{"formula": "Ba3SeTe2", "sg": "P-3m1, No. 164", "xc": "r²SCAN+rVV10", "S_vib at 50 K [J/(mol K)]": 55.8, "S_vib at 100 K [J/(mol K)]": 134.4, "S_vib at 200 K [J/(mol K)]": 230.4, "S_vib at 298 K [J/(mol K)]": 289.2, "S_vib at 600 K [J/(mol K)]": 392.4, "S_vib at 1000 K [J/(mol K)]": 469.2}
{"formula": "BiMg2O6Sc", "sg": "R3, No. 146", "xc": "r2SCAN", "S_vib at 50 K [J/(mol K)]": 7, "S_vib at 100 K [J/(mol K)]": 31, "S_vib at 200 K [J/(mol K)]": 102, "S_vib at 298 K [J/(mol K)]": 170, "S_vib at 600 K [J/(mol K)]": 320, "S_vib at 1000 K [J/(mol K)]": 442}
{"formula": "Ag12Ga3Sn", "sg": "P4/mmm", "xc": "r2SCAN", "formation energy relative to the convex hull [meV/atom]": 45, "atomization energy per atom [eV per atom]": 2.86, "N(E_F) [per eV per atom]": 0.32, "band-structure Sommerfeld coefficient γ_band [mJ/(mol K²)]": 12.2, "ρ_calc [g/cc]": 9.65, "ΔH_f (incl. SOC) [eV per atom]": 0.033}
{"formula": "GaNd3O6", "sg": "Cmc21, No. 36", "xc": "r2SCAN", "S_vib at 50 K [J/(mol K)]": 16, "S_vib at 100 K [J/(mol K)]": 59, "S_vib at 200 K [J/(mol K)]": 148, "S_vib at 298 K [J/(mol K)]": 222, "S_vib at 600 K [J/(mol K)]": 377, "S_vib at 1000 K [J/(mol K)]": 500}
{"formula": "SrAg3Au2", "sg": "P6/mmm", "xc": "r2SCAN", "formation energy relative to the convex hull [meV/atom]": 34, "atomization energy per atom [eV per atom]": 3.24, "N(E_F) [per eV per atom]": 0.34, "band-structure Sommerfeld coefficient γ_band [mJ/(mol K²)]": 4.74, "ρ_calc [g/cc]": 10.38, "ΔH_f (incl. SOC) [eV per atom]": -0.361}
{"formula": "CuSiPS", "sg": "R3m", "xc": "PBEsol", "lowest zone-center optical phonon frequency (negative if imaginary) [cm⁻¹]": 86.51, "average linear thermal expansion coefficient at 300 K [ppm/K]": 5.866, "α_⊥c(300 K) [ppm/K]": 4.399, "c-axis coefficient of thermal expansion (CTE) at 300 K [ppm/K]": 8.802, "Grüneisen constant γ at 300 K": 0.879, "isobaric heat capacity C_p at T = 300 K [J/(mol K)]": 84.88}
{"formula": "Fe2O4Tm", "sg": "R-3m, No. 166", "xc": "r2SCAN", "formation energy relative to the convex hull [meV/atom]": 46, "N(E_F) [per eV per atom]": 0.15, "band-structure Sommerfeld coefficient γ_band [mJ/(mol K²)]": 2.38, "ρ_calc [g/cc]": 6.79, "net magnetisation without the 4f contribution [μB per formula unit]": 0.00}
{"formula": "amorphous Zr50Ti36Bi14 oxide", "xc": "r²SCAN+rVV10", "remark": "a learned potential made the glass", "S_vib(300 K) [k_B per atom]": 2.32, "zero-point energy per atom [meV/atom]": 68.3}
{"formula": "Ca6O8Sn", "sg": "Fm-3m, No. 225", "xc": "r2SCAN", "S_vib at 50 K [J/(mol K)]": 10, "S_vib at 100 K [J/(mol K)]": 56, "S_vib at 200 K [J/(mol K)]": 182, "S_vib at 298 K [J/(mol K)]": 292, "S_vib at 600 K [J/(mol K)]": 528, "S_vib at 1000 K [J/(mol K)]": 712}
{"formula": "Ba2NRuZn", "sg": "P4/mmm, No. 123", "xc": "r²SCAN+rVV10", "formation energy relative to the convex hull [meV/atom]": 91, "atomization energy per atom [eV per atom]": 3.87, "N(E_F) [per eV per atom]": 0.51, "band-structure Sommerfeld coefficient γ_band [mJ/(mol K²)]": 6.00, "ρ_calc [g/cc]": 6.10}
{"formula": "Pt4Sn4Sr3", "sg": "I-43m, No. 217", "xc": "r2SCAN", "formation energy relative to the convex hull [meV/atom]": 87, "atomization energy per atom [eV per atom]": 4.55, "N(E_F) [per eV per atom]": 0.63, "band-structure Sommerfeld coefficient γ_band [mJ/(mol K²)]": 16.3, "ρ_calc [g/cc]": 8.78, "ΔH_f (incl. SOC) [eV per atom]": -0.789}
{"formula": "Ca4GeS5", "sg": "I4, No. 79", "xc": "r2SCAN", "S_vib at 50 K [J/(mol K)]": 27, "S_vib at 100 K [J/(mol K)]": 94, "S_vib at 200 K [J/(mol K)]": 219, "S_vib at 298 K [J/(mol K)]": 308, "S_vib at 600 K [J/(mol K)]": 475, "S_vib at 1000 K [J/(mol K)]": 601}
{"formula": "CuO3Y", "sg": "Pnma, No. 62", "xc": "r2SCAN", "S_vib at 50 K [J/(mol K)]": 4.5, "S_vib at 100 K [J/(mol K)]": 20.5, "S_vib at 200 K [J/(mol K)]": 59.0, "S_vib at 298 K [J/(mol K)]": 94.0, "S_vib at 600 K [J/(mol K)]": 169.5, "S_vib at 1000 K [J/(mol K)]": 230.5}
{"formula": "B2FeMn", "sg": "Imm2, No. 44", "xc": "PBEsol+DMFT", "Sommerfeld coefficient γ [mJ/(mol K²)]": 10.192}
{"formula": "Cs2SbCl6", "sg": "I41/amd", "xc": "r²SCAN+rVV10", "formation energy relative to the convex hull [meV/atom]": 0.0, "atomization energy per atom [eV per atom]": 3.06, "N(E_F) [per eV per atom]": 0.27, "band-structure Sommerfeld coefficient γ_band [mJ/(mol K²)]": 5.76, "ρ_calc [g/cc]": 3.63, "ΔH_f (incl. SOC) [eV per atom]": -1.696}
{"formula": "Ge2Pd2U", "sg": "I4/mmm, No. 139", "xc": "r2SCAN", "formation energy relative to the convex hull [meV/atom]": 0.0, "atomization energy per atom [eV per atom]": 4.88, "N(E_F) [per eV per atom]": 0.66, "band-structure Sommerfeld coefficient γ_band [mJ/(mol K²)]": 7.80, "ρ_calc [g/cc]": 10.69, "ΔH_f (incl. SOC) [eV per atom]": -0.588}